First-principles data

* Nd2Au2Bi (space group P4/mbm, #127): PBE unit cell volume 268.0 Å³, number of formula units Z 2